Computed values

O60Al40 glass, holes trapped by the film itself, mean value for the sites sampled | HSE (remark: this method failed its lab check; a learned potential made the glass) | effective U for charge state +1 0.33 eV
amorphous In2O3, Pt on In's site, mean over sites | HSE (remark: this method failed its lab check; a learned potential made the glass; only 2 of 6 sites gave a value) | effective U for charge state -1 1.04 eV | effective U for charge state -2 -0.57 eV
O60Sc40 glass, Ge-for-Sc substitution, mean value for the sites sampled | HSE (remark: this method failed its lab check; a learned potential made the glass) | effective U for charge state 0 -1.37 eV
O55.56Na22.22Si22.22 glass, Ti-for-Si substitution, mean value for the sites sampled | HSE (remark: this method failed its lab check; a learned potential made the glass; HSE06 spreads holes too much in silica) | effective U for charge state -1 1.10 eV
O71.43Ta28.57 glass, S-for-Ta substitution, mean value for the sites sampled | HSE (remark: this method failed its lab check; a learned potential made the glass) | effective U for charge state 0 -2.60 eV
O71.43Nb28.57 glass, W-for-Nb substitution, mean value for the sites sampled | HSE (remark: this method failed its lab check; a learned potential made the glass; only 2 of 6 sites gave a value) | effective U for charge state 0 0.47 eV
amorphous SiO2, Pt on Si's site, mean over sites | HSE (remark: this method failed its lab check; a learned potential made the glass; HSE06 spreads holes too much in silica) | effective U for charge state 0 2.37 eV | effective U for charge state -1 1.72 eV
O57.14Al28.57Mg14.29 glass, F-for-O substitution, mean value for the sites sampled | HSE (remark: this method failed its lab check; a learned potential made the glass; only 3 of 6 sites gave a value) | effective U for charge state 0 -0.75 eV